r²SCAN+rVV10 run on F-43m ZnSe (111)B covered by Fm-3m Na2Se (111), fit 4 finished: work per unit area to separate the interface into two free surfaces = 0.822 J/m^2, closest atomic contact across the interface = 2.30 Å, interface dipole (ID) = -1.59 eV
r²SCAN+rVV10 run on I41/a SrAu2O4 (100) covered by Imma Zn2SnO4 (011) [spinel (111)] finished: work per unit area to separate the interface into two free surfaces = 2.23 J/m^2, closest atomic contact across the interface = 2.01 Å, interface dipole (ID) = 1.06 eV
r²SCAN+rVV10 run on I4/mcm SrS2 (112) covered by I4/mmm HfH2 (101) (remark: this method failed a lab check: work of separation) finished: work per unit area to separate the interface into two free surfaces = 1.37 J/m^2
r²SCAN+rVV10 run on I4/mmm La2O2Te(102) on P-3m1 SrZn2P2(10-11) finished: work per unit area to separate the interface into two free surfaces = 0.77 J/m^2, closest atomic contact across the interface = 2.03 Å, interface dipole (ID) = -0.90 eV
r²SCAN+rVV10 run on Sc-terminated ScB2 (11−21) covered by Ag (001) finished: reversible work per unit area to separate the interface into two free surfaces = 1.78 J/m^2, interfacial work of adhesion (bounded above by 2γ of the metal) = 1.78 J/m^2, contact angle θ = 68 deg, interface distance d_int = 1.91 Å
r²SCAN+rVV10 run on F-43m AlP (110) covered by Pbcm PbO (100) finished: work per unit area to separate the interface into two free surfaces = 0.287 J/m^2, closest atomic contact across the interface = 3.44 Å, interface dipole (ID) = -0.287 eV
r²SCAN+rVV10 run on F-43m AlAs (110) covered by Pn-3m SiC2N4 (110) finished: work per unit area to separate the interface into two free surfaces = 0.77 J/m^2, closest atomic contact across the interface = 1.86 Å, interface dipole (ID) = 0.89 eV
r²SCAN+rVV10 run on Pnma MoO3 (100) covered by R-3m PtCoO2 (01-12) (remark: this method failed a lab check: work of separation) finished: work per unit area to separate the interface into two free surfaces = 0.724 J/m^2
r²SCAN+rVV10 run on Fm-3m PbSe (110) covered by F-43m ScPtSb (110) finished: work per unit area to separate the interface into two free surfaces = 1.62 J/m^2, closest atomic contact across the interface = 2.70 Å, interface dipole (ID) = 0.376 eV
r²SCAN+rVV10 run on Pm-3m NdZn (110) covered by Fm-3m Pt (111) finished: work per unit area to separate the interface into two free surfaces = 4.30 J/m^2, closest atomic contact across the interface = 2.49 Å, junction contact potential = 2.32 eV
r²SCAN+rVV10 run on P-421m BaS3 (100) covered by P63mc CdSe (10-10) finished: work per unit area to separate the interface into two free surfaces = 0.94 J/m^2, closest atomic contact across the interface = 2.56 Å, interface dipole (ID) = 0.39 eV
r²SCAN+rVV10 run on Fm-3m Cu (100) covered by Pm-3m MgAu (110), fit 4 finished: work per unit area to separate the interface into two free surfaces = 2.64 J/m^2, closest atomic contact across the interface = 2.61 Å, junction contact potential = -0.431 eV
r²SCAN+rVV10 run on Cmcm LaRh(010) on R-3c Al2O3(0001) (remark: this method failed a lab check: work of separation) finished: work per unit area to separate the interface into two free surfaces = 2.23 J/m^2
r²SCAN+rVV10 run on Cmcm MgTi2O5 (110) covered by P63mc ZnO (10-10) finished: work per unit area to separate the interface into two free surfaces = 1.74 J/m^2, closest atomic contact across the interface = 2.02 Å, interface dipole (ID) = -0.0229 eV
r²SCAN+rVV10 run on R-3m Sb2Te2Se (0001) covered by Fm-3m Ag (111) (remark: this method failed a lab check: work of separation) finished: work per unit area to separate the interface into two free surfaces = 0.765 J/m^2
r²SCAN+rVV10 run on Fe(110) on ZnO(10−10) (wurtzite structure) (remark: this method failed a lab check: a work of adhesion's change between two substrates) finished: reversible work per unit area to separate the interface into two free surfaces = 2.15 J/m^2, interfacial work of adhesion (bounded above by 2γ of the metal) = 2.15 J/m^2, contact angle θ = 104 deg
r²SCAN+rVV10 run on TaN-terminated Ta2N (−12−11) covered by Tl (0001) finished: reversible work per unit area to separate the interface into two free surfaces = 1.72 J/m^2, interfacial work of adhesion (bounded above by 2γ of the metal) = 0.94 J/m^2, contact angle θ = 0 deg, interface distance d_int = 2.46 Å
r²SCAN+rVV10 run on P63/mmc V2AlC (0001) covered by R-3m B13C2 (0001) finished: work per unit area to separate the interface into two free surfaces = 5.54 J/m^2, closest atomic contact across the interface = 2.16 Å, junction contact potential = 0.0898 eV
r²SCAN+rVV10 run on P42/nmc ZrO2 (101) covered by Fm-3m Pt (111) (remark: this method failed a lab check: work of separation) finished: work per unit area to separate the interface into two free surfaces = 1.37 J/m^2
r²SCAN+rVV10 run on I-42d CuInSe2 (110) covered by I-42d CdGeAs2 (110) finished: work per unit area to separate the interface into two free surfaces = 1.18 J/m^2, closest atomic contact across the interface = 2.36 Å, interface dipole (ID) = -0.117 eV
r²SCAN+rVV10 run on R-3m Bi4Te3 (10-14) covered by P-3m1 Ge2Sb2Te5 (0001) finished: work per unit area to separate the interface into two free surfaces = 0.33 J/m^2, closest atomic contact across the interface = 3.19 Å
r²SCAN+rVV10 run on I-4 ZnGa2S4 (100) covered by P-31m CaSb2O6 (10-12) finished: work per unit area to separate the interface into two free surfaces = 0.66 J/m^2, closest atomic contact across the interface = 1.90 Å, interface dipole (ID) = -1.10 eV
r²SCAN+rVV10 run on Pm-3n Cr3Si(110) on I4/mcm CuAl2(211) finished: work per unit area to separate the interface into two free surfaces = 4.38 J/m^2, closest atomic contact across the interface = 2.45 Å, junction contact potential = 0.0230 eV
r²SCAN+rVV10 run on F-43m SiC (111)A covered by P63mc AlN (0001)B, fit 2 finished: work per unit area to separate the interface into two free surfaces = 7.19 J/m^2, closest atomic contact across the interface = 1.82 Å, interface dipole (ID) = -1.69 eV
r²SCAN+rVV10 run on Pnnm InS (100) covered by Pnma Ca2Si (011) finished: work per unit area to separate the interface into two free surfaces = 1.42 J/m^2, closest atomic contact across the interface = 2.26 Å, interface dipole (ID) = -2.82 eV
r²SCAN+rVV10 run on Pnma LaCrO3 (110) covered by P-3m1 MgI2 (0001) finished: work per unit area to separate the interface into two free surfaces = 0.249 J/m^2, closest atomic contact across the interface = 3.37 Å, interface dipole (ID) = -0.0705 eV
r²SCAN+rVV10 run on Pbca HfO2 (010) covered by Fm-3m NaF (100) finished: work per unit area to separate the interface into two free surfaces = 0.826 J/m^2, closest atomic contact across the interface = 2.06 Å, interface dipole (ID) = -2.83 eV
r²SCAN+rVV10 run on P-1 HfZrO4 (101) [baddeleyite (-101)] covered by C2 Ni5Ge3 (110) (remark: this method failed a lab check: work of separation) finished: work per unit area to separate the interface into two free surfaces = 1.40 J/m^2
r²SCAN+rVV10 run on ThO2 (110) covered by Rh (111) (remark: this method failed a lab check: a work of adhesion's change between two substrates) finished: reversible work per unit area to separate the interface into two free surfaces = 1.25 J/m^2, interfacial work of adhesion (bounded above by 2γ of the metal) = 1.25 J/m^2, contact angle θ = 122 deg
r²SCAN+rVV10 run on Fm-3m RbF(100) on Fm-3m MgO(100) finished: work per unit area to separate the interface into two free surfaces = 0.314 J/m^2, closest atomic contact across the interface = 2.03 Å, interface dipole (ID) = -0.995 eV
r²SCAN+rVV10 run on Fm-3m NaCl (110) covered by C2/m Sb2AsS2 (20-1) finished: work per unit area to separate the interface into two free surfaces = 0.384 J/m^2, closest atomic contact across the interface = 2.98 Å, interface dipole (ID) = -0.0803 eV
r²SCAN+rVV10 run on Ag(111) on Li-ended LiAlO2(101) (γ-LiAlO2 structure) (remark: this method failed a lab check: a work of adhesion's change between two substrates) finished: reversible work per unit area to separate the interface into two free surfaces = 0.540 J/m^2, interfacial work of adhesion (bounded above by 2γ of the metal) = 0.537 J/m^2, contact angle θ = 125 deg